Simulation summary

1. Na₂Bi(CO₃)(PO₄) (P2₁/m): r²SCAN hull distance 12 meV/atom, E_coh 4.93 eV atom⁻¹, theoretical density 3.98 g/cm³, ΔEf with SOC -1.948 eV atom⁻¹
2. ilmenite-type LiNbO₃ (R-3), (0001) biaxial strain, ε = -0.5%: DD-RSH-CAM calculated Eg (direct) 6.918 eV; vs experiment: unstrained LiNbO3 (R3c): smallest direct gap 3.9 eV (single crystal, 298 K, direct transition)
3. MgV₂O₄ (I4₁/a): r2SCAN+U a-axis CTE at 300 K 3.8 ppm/K, αb (300 K) 3.8 ppm/K, linear thermal expansion coefficient along the c axis at 300 K 7.9 ppm/K
4. Sc₃HfN₄ (Cmmm), uniaxially strained by -3% along [001]: TM density of electronic states g(E) within roughly 0.2 eV on either side of the Fermi level 0.139 states/eV per atom
5. InGaAl₂N₄ (P-42c), P substituting for N, sublattice concentration 1/16: HSE06 calculated largest energy gap near the Fermi level 1.954 eV, calculated HOMO-LUMO energy gap ΔEHL 1.954 eV
6. KNaMnH₉ (Pnma): r²SCAN principal component of the electric field gradient at the potassium site 0.68 ×10²¹ V/m², η of the EFG at K 0.46, size of the K NMR quadrupolar coupling CQ 0.995 MHz, highest ν_NQR(K) 0.515 MHz, principal component of the electric field gradient at the sodium site -0.20 ×10²¹ V/m², η of the EFG at Na 0.50
7. brownmillerite-type Ca₂MnGaO₅ (Ima2): r2SCAN+U net magnetization 0.44 μB/atom
8. Nb₇As₄ (C2/m): PBEsol superconducting gap Δ 0.40 meV, relative variation of the superconducting energy gap Δ 35 %, London magnetic penetration depth 99 nm, coherence length 88 nm, phonon-enhanced Sommerfeld coefficient 24 mJ/(K² mol of formula units), Fermi-level density of states g(EF) summed over spin 0.58 per eV per atom
9. BiMgF₅ (C2/c): r²SCAN Fröhlich polaron constant α of conduction electrons 6.96, hole Fröhlich coupling constant 11.4, average energy of the polar longitudinal-optic modes 49 meV
10. SrAgF6 (R-3m): r²SCAN heat of formation -2.21 eV atom⁻¹
11. Ba₂CrTaS₆ (R-3m): r2SCAN shifted to the HSE06 gap real part of the refractive index at 589 nm with the electric field perpendicular to c 3.85, refractive index nc at 589 nm 4.13
12. LiBaPmSe₃ (P2₁/m): r2SCAN+rVV10 average Bader charge of Li 0.87 e, average Bader charge of Ba 1.47 e, average Bader charge of Pm 1.87 e, average Bader charge of Se -1.40 e
13. ScMgAu4 (C2/m): r²SCAN L* value 76, a* (CIELAB colour) 3, b* 7, colour coordinate C* (CIELAB) 8
14. Ti₄MoCo (Cmmm): PBEsol (remark: 28% if the elements aren't told apart) relative area of the most exposed facet family in the Wulff construction 20 %
15. AuInS2 (I-42m): r2SCAN+rVV10 average Bader charge of Au 0.03 e, average Bader charge of In 1.32 e, average Bader charge of S -0.68 e
16. Rh2MnAl (Fm-3m): r²SCAN stiffness coefficient c11 284 GPa, stiffness coefficient c12 154 GPa, stiffness coefficient c44 120 GPa
17. BaSiP₂O₈ (C2/m), (001) biaxial strain, ε = -0.8%: mTASK calculated band-gap energy 9.06 eV
18. Cs₂PdPu₃O₁₂ (C2/m): HSE06 calculated smallest direct gap 1.37 eV
19. BaSi₂O₂N₂ (100) surface (Pbcn), outermost layer half a plane of Ba, subsurface O, from the bulk band edges: r²SCAN CBM depth below vacuum -0.95 eV
20. Nb35ReN18 (Cm), (310) surface: r²SCAN surface formation energy 2.77 J/m2
21. Ti₃Nb₂ (110) surface (I4/mmm): r2SCAN+rVV10 workfunction 4.73 eV
22. KNiF₂Cl₂ (P4/mmm), at the lattice parameters of KTiF₂Cl₂: PBEsol lowest ω_opt(Γ) (< 0 if imaginary) 63.35 1/cm
23. RbKPuO₄ (Cmcm): r2SCAN+U net magnetization 0.29 μB/atom
24. LuY₃O₆ (C2), antisite Lu on the Y sublattice, 4c site at fractional coordinates (0.22, 0.53, 0.47), growth optimized for forming this defect: r2SCAN with HSE06 band edges (remark: further charges may be stable) defect formation energy at mid-gap 0.08 eV